First-principles data

Formula, Space group, Theory, Unit-cell volume [Å³], Number of atoms in the cell
Pt3Zn, P-6m2, PET-OMat-S (machine-learned potential), 60.77, 4